DFT results

Be substituting for Fe in MnFe2Si [Fm-3m] (25% Be) was studied in PBEsol+DMFT, where its largest long-lived d-shell local moment in the paramagnetic state equals 2.519 Bohr magnetons and its largest instantaneous d-shell magnetic moment equals 2.906 Bohr magnetons. A15 Mo3Sn was studied in PBEsol+DMFT, where its largest long-lived d-shell local moment in the paramagnetic state equals 0.099 Bohr magnetons, its largest instantaneous d-shell magnetic moment equals 1.769 Bohr magnetons and its m*/m_band equals 1.122. Li-site Co (Co_{Li}) in ferroelectric lithium tantalate (1-in-8 replacement) was studied in PBEsol+DMFT, where its largest long-lived d-shell local moment in the paramagnetic state equals 1.915 Bohr magnetons and its largest instantaneous d-shell magnetic moment equals 1.974 Bohr magnetons. MoSi2C3 [P6_3mc] was studied in PBEsol+DMFT, where its largest long-lived d-shell local moment in the paramagnetic state equals 0.162 Bohr magnetons and its largest instantaneous d-shell magnetic moment equals 1.750 Bohr magnetons. Ba3HfTiMnO9 [P3m1] was studied in PBEsol+DMFT, where its largest long-lived d-shell local moment in the paramagnetic state equals 2.985 Bohr magnetons and its largest instantaneous d-shell magnetic moment equals 3.188 Bohr magnetons. YCo2Ga2 [I4/mmm] was studied in PBEsol+DMFT, where its largest long-lived d-shell local moment in the paramagnetic state equals 0.143 Bohr magnetons, its largest instantaneous d-shell magnetic moment equals 1.433 Bohr magnetons and its m*/m_band equals 1.305. Ni2In-type MnFeGe [P63/mmc] (+1% uniaxial strain along [1-100]) was studied in PBEsol+DMFT, where its largest long-lived d-shell local moment in the paramagnetic state equals 3.095 Bohr magnetons and its largest instantaneous d-shell magnetic moment equals 3.349 Bohr magnetons. intermetallic LiZrPdAl [P4_2/mmc] was studied in PBEsol+DMFT, where its largest long-lived d-shell local moment in the paramagnetic state equals 0.021 Bohr magnetons, its largest instantaneous d-shell magnetic moment equals 0.776 Bohr magnetons and its m*/m_band equals 1.007. intermetallic Ti2Fe4AlGa [P4/mmm] (1:1 superlattice) was studied in PBEsol+DMFT, where its largest long-lived d-shell local moment in the paramagnetic state equals 0.352 Bohr magnetons, its largest instantaneous d-shell magnetic moment equals 1.708 Bohr magnetons and its m*/m_band equals 1.474. Within PBEsol+DMFT, Fe-site Hf (Hf_{Fe}) in α-BFO (1-in-6 replacement) is found to have a largest long-lived d-shell local moment in the paramagnetic state of 4.750 Bohr magnetons and a largest instantaneous d-shell magnetic moment of 4.773 Bohr magnetons. the zirconium niobium germanide ZrNbGe [P4/nmm] was studied in PBEsol+DMFT, where its largest long-lived d-shell local moment in the paramagnetic state equals 0.066 Bohr magnetons, its largest instantaneous d-shell magnetic moment equals 1.714 Bohr magnetons and its m*/m_band equals 1.055. the hafnium iron cobalt silicide HfFeCoSi [P4_222] was studied in PBEsol+DMFT, where its largest long-lived d-shell local moment in the paramagnetic state equals 0.314 Bohr magnetons, its largest instantaneous d-shell magnetic moment equals 1.687 Bohr magnetons and its m*/m_band equals 1.468.